{"compound": "monoclinic Mo3Se3STe2", "space_group": "Cm", "method": "r2SCAN+rVV10", "mean distance from S to its 3 nearest neighbours [Å]": 2.421, "mean distance from Se to its 3 nearest neighbours [Å]": 2.536}